Crystal & Space group & System & Theory & Remark & Result \\
\hline
glassy germanium-silicon-tellurium (26 at.% Ge, 39 at.% Si and 35 at.% Te) & - & - & r²SCAN+rVV10 & a learned potential made the glass; its conductivities tend to be high & Cahill-Pohl minimum thermal conductivity at 300 K 0.43 W/(m K); Cahill-Pohl minimum thermal conductivity at high temperature 0.45 W/(m K); longitudinal speed of sound 3.43 km/s; transverse speed of sound 1.97 km/s \\
platinum diarsenide (PtAs2) & Pa-3, cubic & S_As center, in the growth that favours it most & r²SCAN with HSE06 band edges & further charges may be stable & formation energy with Fermi level in mid gap 0.03 eV \\
perovskite calcium titanate & Pnma, orthorhombic & hole carriers & HSE06 + spin-orbit coupling & - & Seebeck coefficient at 300 K (doping 1e+18 per cm³) 696 μV/K; Seebeck coefficient at 300 K (doping 1e+19 per cm³) 500 μV/K; Seebeck coefficient at 300 K (doping 1e+20 per cm³) 320 μV/K; Seebeck coefficient at 300 K (doping 1e+21 per cm³) 183 μV/K \\
MnIr3 & Pm-3m & - & r2SCAN & - & log moment slope with log volume 1.13; hydrostatic bulk modulus 285 GPa \\
RuCoNiAl3 & P4mm, tetragonal & -1% biaxial strain in the (110) plane & r2SCAN & - & strain normal to the (110) plane 0.562 % \\
K2Y2Si2SeS7 & P1, triclinic & - & evGW@r²SCAN & - & calculated band gap 4.78 eV \\
Zr3V3Au2 & R32, rhombohedral & - & HSE06 & - & volume 17.6 Å³/atom \\
Zn4SSe2Te & Pmm2, orthorhombic & +2.4% shear strain between [100] and [010] & MS0 & - & calculated band gap 1.49 eV \\